First-principles data

PBEsol predicts that Sc2InAlN4 (R-3m) has a bulk modulus of 213 GPa.

r2SCAN+U predicts that RbRa2Fe2F9 (P1) has an energy above the hull (EAH) of 6 meV per atom, a ρ_calc of 6.20 g cm⁻³ and a SOC-corrected formation energy of -3.291 eV per atom.

HSE06+SOC gives hole-type charge carriers in ordered Ba0.25Sr0.75BiO3 (P1) a S at carrier concentration 1e+18 cm⁻³ and T = 900 K of 527 μV K⁻¹, a S at carrier concentration 1e+19 cm⁻³ and T = 900 K of 536 μV K⁻¹, a S at carrier concentration 1e+20 cm⁻³ and T = 900 K of 341 μV K⁻¹ and a S at carrier concentration 1e+21 cm⁻³ and T = 900 K of 146 μV K⁻¹.

r2SCAN gives the (0001) surface of TiPtAl (P63/mmc) (ending in Ti over PtAl) a work function φ of 3.19 eV.

r2SCAN gives O as an interstitial at the interface of NiSi(212) on Si(001) (1.69×10¹⁴ per cm²) (remark: another sort of site lies lower; an idealized interface; this method failed its lab check) a Schottky barrier height for electrons of 0.53 eV and a Φ_Bp of 0.25 eV.

r2SCAN predicts that Pd6Ca2BSb (R-3m) has an enthalpy of formation of -0.64 eV per atom.

HSE06 gives AuTlSe (Imma) a calculated band gap including spin-orbit coupling of 0.00 eV.

r2SCAN gives AlTi5 (Cmmm) a logarithmic volume derivative of the magnetic moment of 4.33 and a bulk modulus of elasticity of 109 GPa.

r2SCAN with HSE06's shift gives amorphous As7Ge30S35Te28 (remark: a learned potential made the glass) a refractive index n at λ = 1550 nm of 2.948.

PBEsol predicts that mercury at the aluminum position (next to 3 Al and 8 Cu) in η2-CuAl (doped with 20% mercury) has a DOS near E_F (about ±0.4 eV) of 0.239 states/eV per atom.

r2SCAN gives a randomly mixed alloy of CaxSr1−xSnO3 (x = 0.375) (Pnma) an enthalpy of formation of -2.48 eV per atom.

r2SCAN with HSE06 band edges predicts that the V3Si/Cd2SeTe (110) interface (remark: this method failed a lab check: a barrier's change between two contacts on one III–V crystal; this method failed a lab check: a barrier's change between two nitrides or other such compounds on Si or Ge) has an electron Schottky barrier of -0.35 eV and a hole Schottky barrier of 1.45 eV.

r2SCAN+SOC predicts that GaAgLa2S5 (Cmc21) (remark: The undoped crystal's own electrons and holes change the coefficient by 10 μV/K or more up to 10¹⁸ per cm³ at 900 K, and the second set's often at heavier doping and lower temperature too. Those values hang on the gap, and on giving electrons and holes the same relaxation time. r2SCAN usually makes a gap too narrow. HSE06 gives these bands a gap of 2.11 eV) has a S_undoped(900 K) with DOS scattering of -857 μV K⁻¹.

r2SCAN predicts that rhodium metal (P63/mmc) has a mean Rh Bader volume of 13.7 Å3.

r2SCAN and HSE06 gives Zn2CuF6 (P42/mnm) an electronic dielectric constant of 2.38, an ionic dielectric constant of 4.81, a refractive index of 1.54, a double refraction of 0.012, a below-gap reflectance of 0.046 and an electronic part of the polarisability (α_el) of 7.70 Å³ per formula unit.

SevenNet-0 (machine-learned potential) predicts that NiSr (P63/mmc) (remark: without LO-TO splitting) has a maximum zone-center phonon frequency (no LO-TO splitting) of 133 cm⁻¹.